Calculated properties

crystal  space group  functional  result
Pt3Ga  Fmmm  PET-OMat-S (machine-learned potential)  conventional cell volume (16 atoms) 247.2 Å³; volume per atom 15.45 Å³
Na4Ni2O5  C2  DFT-r2SCAN  conventional cell volume (22 atoms) 279.8 Å³
GeSiB2As4O13  P21  DFT-HSE06  unit cell volume (42 atoms) 725.3 Å³
HfNbTi2Si4  Pmmm  DFT-PBE  unit-cell volume (8 atoms) 126.1 Å³; volume per atom 15.76 Å³
rhombohedral V2O3  -  DFT-r2SCAN  cell volume (hexagonal axes) 297.6 Å³; number of formula units Z 6
B2SbAs  P-4m2  PBE+D3(BJ)  volume of the unit cell (4 atoms) 63.13 Å³
SrCaAgMg  Pm  PET-MAD-S 1.6 (machine-learned potential)  unit-cell volume 261.0 Å³; number of formula units Z 2; volume per atom 32.62 Å³
LuAuSn  F-43m  DFT-PBEsol  unit cell volume 282.8 Å³; number of atoms in the cell 12
cubic CsPbBr3  Pm-3m  PET-OMAD-S+D3(BJ) (machine-learned potential)  volume of the conventional unit cell 194.5 Å³; number of formula units Z 1
ZnGa5Ge2N8  P-42m  DFT-r2SCAN  unit cell volume (Z = 1) 184.8 Å³
SnSiO4  I41md  DFT-PBEsol  conventional cell volume 240.9 Å³; number of formula units Z 4
Hf2O2SeS  P4mm  r2SCAN+rVV10  conventional cell volume 84.00 Å³; number of formula units Z 1
BaGe2  P-3m1  DFT-HSE06  unit cell volume (3 atoms) 83.43 Å³
CaPt3  Pm-3m  DFT-r2SCAN  unit cell volume (Z = 1) 67.24 Å³
Ta2PtPd4  C2/m  DFT-PBEsol  unit-cell volume (14 atoms) 213.1 Å³
La2HgC2  I4/mmm  DFT-PBEsol  volume of the unit cell 201.7 Å³; number of formula units Z 2
fergusonite YNbO4  C2/c  DFT-r2SCAN  unit-cell volume (Z = 4) 295.4 Å³
SrPtH4  Immm  DFT-PBEsol  volume of the conventional unit cell (Z = 2) 141.5 Å³; volume per atom 11.79 Å³
CaPbTi2O6  P4/mmm  MACE-MPA-0 (machine-learned potential)  unit cell volume 121.3 Å³; number of atoms in the cell 10; volume per atom 12.13 Å³
Ga2AlBP4  Pm  MACE-MPA-0 (machine-learned potential)  unit cell volume 148.5 Å³; number of formula units Z 1; volume per atom 18.56 Å³
Ti6GaO  R-3  DFT-PBEsol  unit cell volume (hexagonal axes, Z = 3) 351.6 Å³
Li2ZnSiSe4  I-4  OFR2  conventional cell volume 354.8 Å³; number of atoms in the cell 16
MoPt2  Immm  DFT-r2SCAN  cell volume 90.66 Å³; number of formula units Z 2
Ti4NbCo  P4/mmm  DFT-PBEsol  conventional cell volume (Z = 1) 92.31 Å³; volume per atom 15.38 Å³
CdZnS2  P3m1  PBEsol+D3(BJ)  unit-cell volume 86.26 Å³; number of formula units Z 1
Ru2BiO6  P-31m  DFT-PBEsol  volume of the unit cell 112.2 Å³; number of atoms in the cell 9
NaTiHg  P21/c  DFT-r2SCAN  unit cell volume (Z = 24) 1614 Å³; volume per atom 22.42 Å³
TmCo4B4  P42/nmc  DFT-PBE  cell volume V 172.4 Å³; number of atoms in the cell 18
Ti2SiN  P63/mmc  r2SCANh  cell volume 96.80 Å³; number of atoms in the cell 8
IrCoCuAl  F-43m  DFT-HSE06  unit cell volume 206.8 Å³; number of atoms in the cell 16
HfTiCN  P3m1  r2SCAN+D3(BJ)-ATM  volume of the unit cell 45.20 Å³; number of formula units Z 1
Ti9O  C2/m  DFT-PBE  unit cell volume 315.6 Å³; number of formula units Z 2